Simulation summary

## Pb₂CaBa₃O₆ [P-3m1, #164]
r2SCAN meta-GGA results
energy above hull: 18 meV/atom
cohesive energy: 4.95 eV/atom
density: 6.81 g/cm³
formation energy with spin-orbit coupling: -2.351 eV/atom

## ScMn3Pt12 [P4/mmm]
r2SCAN meta-GGA results
states at Fermi level with spin-orbit coupling: 0.76 per eV per atom
cohesive energy with spin-orbit coupling: 5.35 eV/atom

## Sn4AsSeS2 [P2/m]
r2SCAN+rVV10 results
formation energy: -0.3 eV per atom

## Rh₆Sn₃B₂Bi₂ [P-62m, #189], Sn-119 Moessbauer spectrometry
r2SCAN meta-GGA results
isomer shift against CaSnO3 or SnO2 (Sn): 1.73 mm/s
quadrupole splitting (Sn): 1.42 mm/s
field gradient Vzz (Sn): -15.1 ×10²¹ V/m²
field gradient's asymmetry (Sn): 0.94

## Zr₂Hf₂Mg₃ [Cmmm, #65]
r2SCAN meta-GGA results
states at Fermi level with spin-orbit coupling: 0.39 per eV per atom
cohesive energy with spin-orbit coupling: 4.00 eV/atom

## Al₃InTe₄ [P6₃mc, #186], evaluated at temperature T = 300 K
r2SCAN+rVV10 results
median speed (heat carriers along the best direction): 1.4 km/s
median lifetime (heat carriers along the best direction): 34 ps

## CsMnRhCl6 [P312]
HSE06 hybrid DFT results
calculated least direct gap: 3.26 eV

## SnCo₈ [R-3, #148], double counting: fixed, bands: r2scan, kelvin: 600
r2SCAN+DMFT at 600 K with a fixed double counting results
magnetic ions' share of the states at the poorer edge of the gap by DMFT, taken as 0 if there is no gap or a wide band sets it: 0.00 %